Calculated properties

Formula	Symmetry	Functional	Result
LiPdBi	P6_3/mmc	r2SCAN	unit cell volume 116.5 Å³; number of formula units Z 2
La3AlTiS7	P6_3	r2SCAN	unit cell volume 557.3 Å³; number of atoms in the cell 24